Formula & Symmetry & Method & Result \\
\hline
AgCa$_2$Zn$_3$ & #8 & r²SCAN & plasma frequency ω$_p$ 4.19 eV; root-mean-square Fermi velocity 5.04 ×10⁵ m/s; electrical resistivity times electron MFP 15.7 ×10⁻¹⁶ Ω m²; smallest principal plasma frequency 3.70 eV; ω$_p$,max 4.83 eV; ρ$_{0λ}$ along the best axis 13.5 ×10⁻¹⁶ Ω m² \\
Sn2PtS3Se3 & Cm & r²SCAN+rVV10 & harmonic average of the effective mass of holes over crystal directions 0.647 m₀ \\
RbMnO2 & P-1 & HSE & ion-clamped dielectric constant 3.28; n 1.81; birefringence Δn 0.375; sub-bandgap reflectance 0.083; electronic polarizability 7.09 Å³ per formula unit \\
MoPt & #51 & r²SCAN & a-axis resistivity at 300 K 16 uOhm cm; b-axis resistivity at 300 K 14 uOhm cm; c-axis resistivity at 300 K 32 uOhm cm \\
Ag$_2$HgSSe$_3$Si & #8 & r²SCAN+rVV10 & formation energy per atom -0.32 eV atom⁻¹ \\
CaGe$_2$NiRu & #119 & r²SCAN & shear modulus 63.4 GPa; elastic modulus 159 GPa; Poisson coefficient 0.25; ρ$_{calc}$ 6.69 g cm⁻³; bulk modulus B 106 GPa; universal anisotropy index A^U 0.17 \\
film of CaAgAs(10-10) on As$_2$Te$_3$(001) & - & r²SCAN+rVV10 & work of separation W$_{sep}$ 0.87 J/m2; shortest distance across the interface 2.46 angstrom; interfacial dipole -1.61 eV \\
Pb$_3$S$_3$SeSn & #8 & r²SCAN & formation energy per atom -0.61 eV atom⁻¹ \\